DFT results

compound; symmetry; method; remark; result
Ta2NbVO10; Pm; PBE; -; unit cell volume (Z = 1) 192.7 Å³
rhombohedral PtGeSeTe; R3m; PBE; -; "unit cell volume (hexagonal axes) 265.7 Å³; number of atoms in the cell 12"
hexagonal TmPtIn; P-62m; r2SCAN; -; "unit cell volume (Z = 3) 188.6 Å³; volume per atom 20.96 Å³"
trigonal Al6As2PSb3; P31m; PBEsol; -; "unit cell volume 305.5 Å³; number of formula units Z 1; volume per atom 25.46 Å³"
monoclinic HfTiNi2Si8; P2/m; LDA; -; "unit cell volume (12 atoms) 174.8 Å³; volume per atom 14.57 Å³"
cubic Li2Pt3B; P4_332; r2SCAN; -; unit cell volume (24 atoms) 312.7 Å³
trigonal CuAl2; P-3m1; PBEsol; -; unit cell volume (Z = 1) 43.22 Å³
orthorhombic Cs2PtCl2Br2; Pmm2; HSE06; -; "unit cell volume 287.0 Å³; number of atoms in the cell 7; volume per atom 41.01 Å³"
L12 AgCu3; Pm-3m; rev-vdW-DF2; -; "unit cell volume 52.61 Å³; number of formula units Z 1; volume per atom 13.15 Å³"
monoclinic Sc4SnGeS2; P2/m; MACE-MPA-0 (machine-learned potential); -; "unit cell volume 159.9 Å³; number of atoms in the cell 8"
tetragonal Cu3NbTe4; P-42m; r2SCAN+rVV10; -; unit cell volume (8 atoms) 210.7 Å³
rhombohedral LaAlO3; R-3c; BEEF-vdW; -; "unit cell volume (hexagonal axes) 337.2 Å³; number of formula units Z 6"
Cs2ErInBr4Cl2; P21/c; r2SCAN+rVV10; -; "unit cell volume 745.0 Å³; number of formula units Z 2"
Ta4NiH5; I-4m2; r2SCAN; -; unit cell volume (Z = 2) 190.8 Å³
orthorhombic Sr2BiVO6; Cmc2_1; r2SCAN; -; unit cell volume (40 atoms) 662.0 Å³
monoclinic GaAlSb2; Cm; PBE; -; "unit cell volume 191.2 Å³; number of formula units Z 2"
tetragonal Ge2ClF5; I4mm; SCAN0; -; unit cell volume (16 atoms) 286.5 Å³
monoclinic GdSiO; C2/m; PBEsol; -; unit cell volume (12 atoms) 208.2 Å³
theta-Ni2Si; -; r2SCAN; -; unit cell volume (6 atoms) 63.90 Å³
rhombohedral SrTiO3; R3m; r2SCAN; -; unit cell volume (hexagonal axes, 15 atoms) 179.5 Å³
ScYN2; P3m1; MACE-MPA-0 (machine-learned potential); doubtful; unit cell volume (4 atoms) 61.75 Å³
ZrCuSb2; Pmmn; r2SCAN; -; "unit cell volume 170.8 Å³; number of formula units Z 2"
Mg2SnHgSe4; C2/m; r2SCAN; -; unit cell volume (16 atoms) 369.7 Å³
trigonal ordered SnS1.75Te0.25; P3m1; PBE+D3(BJ); -; "unit cell volume (12 atoms) 282.2 Å³; volume per atom 23.52 Å³"